{"compound": "C11H15Cl2NO2", "space_group": "P2_1, No. 4", "method": "HSE06 hybrid DFT", "calculated minimum vertical gap between the valence and conduction bands [eV]": 5.18, "calculated Eg^SOC [eV]": 5.18}
{"compound": "C18H12Lu2O14", "space_group": "P-1, No. 2", "method": "HSE06 hybrid DFT", "calculated minimum vertical gap between the valence and conduction bands [eV]": 4.33, "calculated Eg^SOC [eV]": 4.31}